Simulation summary

We ran r2SCAN meta-GGA on Cr3O5 (space group Cmcm, No. 63) and found that its net magnetic moment per f.u. is 8.0 μ_B. When Fe2P2O7 (ferrous pyrophosphate) (space group C2/m, No. 12) is calculated with TASK (remark: other calculations of this phase find no net moment), the net magnetic moment per f.u. is 8.00 μ_B. We ran r2SCAN+rVV10 on CuF6Rb2Rh (space group Fm-3m, No. 225) and found that its net magnetic moment per f.u. is 0.00 μ_B. We ran r2SCAN+U on double perovskite BaMn2O6Y (space group C2/m, No. 12) and found that its net magnetic moment per f.u. is 7.0 μ_B. We ran DFT (PBEsol) on rutile vanadium dioxide (space group P4_2/mnm, No. 136) and found that its net magnetic moment per f.u. is 0.99 μ_B. When LuAlSe3 (space group Pnma) is calculated with r2SCAN+rVV10, the net magnetic moment per f.u. is 0.00 μ_B. When EuZnIn (space group Imm2) is calculated with DFT (PBEsol) (remark: another spin order may be lower), the net magnetic moment per f.u. is 6.98 μ_B. We ran r2SCAN+rVV10 on Ca4N4Zr (space group P-1, No. 2) and found that its net magnetic moment per f.u. is 0.00 μ_B. When Ge2LaMn2 (space group Fmmm, No. 69) is calculated with r2SCAN meta-GGA (remark: another spin order may be lower), the net magnetic moment per f.u. is 7.88 μ_B. We ran r2SCAN meta-GGA on ThP2 (space group Pnma) and found that its net magnetic moment per f.u. is 0.00 μ_B. When Au2FeMn5N2 (space group I4/mmm, No. 139) is calculated with HSE06 hybrid DFT (remark: another spin order may be lower), the net magnetic moment per f.u. is 22.06 μ_B. When TiAl3-type Pt3V is calculated with MS-PBEl (remark: other calculations of this phase find no net moment), the net magnetic moment per f.u. is 0.97 μ_B. We ran r2SCAN meta-GGA on EuB2O3F2 (space group Pmn21) (remark: the magnetic order is undecided) and found that its net magnetic moment per f.u. is 7.00 μ_B. We ran r2SCAN meta-GGA on AlK3S3 (space group C2/m, No. 12) and found that its net magnetic moment per f.u. is 0.00 μ_B. We ran DFT (PBEsol) on FeMnNi6 (space group P4/mmm, No. 123) and found that its net magnetic moment per f.u. is 9.79 μ_B. When Co2Nb3Si (space group Fd-3m, No. 227) is calculated with r2SCAN meta-GGA (remark: the magnetic order is undecided), the net magnetic moment per f.u. is 2.40 μ_B. When BrLaNiO6 (space group P312, No. 149) is calculated with PBEsol+SOC (remark: not the ground state), the net magnetic moment per f.u. is 2.00 μ_B. We ran r2SCAN+rVV10 on Ag2GeS4Sr (space group I222, No. 23) and found that its net magnetic moment per f.u. is 0.00 μ_B. When Al2Cl8V (space group C2/c, No. 15) is calculated with r2SCAN+U+rVV10, the net magnetic moment per f.u. is 0.00 μ_B. We ran r2SCAN meta-GGA on CuP2Zr (space group P4/nmm, No. 129) and found that its net magnetic moment per f.u. is 0.00 μ_B. We ran RPBE on CoFe2O4 (space group Fd-3m) and found that its net magnetic moment per f.u. is 5.00 μ_B. We ran r2SCAN+rVV10 on AsPd5Tl (space group P4/mmm, No. 123) and found that its net magnetic moment per f.u. is 0.00 μ_B. When Rb2KFeF5 (space group P4/mbm) is calculated with PBE+U (remark: another spin order may be lower), the net magnetic moment per f.u. is 4.00 μ_B. We ran r2SCAN meta-GGA on LiO4Ti3 (space group P-31m, No. 162) (remark: the magnetic order is undecided) and found that its net magnetic moment per f.u. is 2.0 μ_B.